Calculated properties

| Formula | Symmetry | Theory | Result |
|---|---|---|---|
| Tb2NiN | P63/mmc | GGA-PBEsol | volume of the unit cell 138.6 Å³; number of formula units Z 2; volume per atom 17.32 Å³ |
| monoclinic In3AlGa2N6 (indium aluminum gallium nitride) | Cm, no. 8 | GGA-PBE | cell volume V 325.6 Å³; number of atoms in the cell 24 |
| BaBiAsO6 | P312 | r²SCAN | volume of the conventional unit cell 139.5 Å³; number of formula units Z 1 |
| monoclinic Si4GeSn3 | Cm, no. 8 | r²SCAN | unit cell volume (16 atoms) 408.7 Å³ |
| Zn3CdSe2S2 | Pm | Stillinger-Weber (force field) | cell volume 180.2 Å³; number of formula units Z 1; volume per atom 22.53 Å³ |
| rock-salt BaTe | Fm-3m | r²SCAN | unit-cell volume 352.2 Å³; number of atoms in the cell 8 |
| hexagonal NaSc2Ti4Nb4N11 | P63mc, no. 186 | r²SCAN | conventional cell volume (Z = 2) 461.1 Å³ |
| Mn6FeAlO2 | Fm-3m | GGA-PBEsol | unit cell volume (40 atoms) 452.9 Å³ |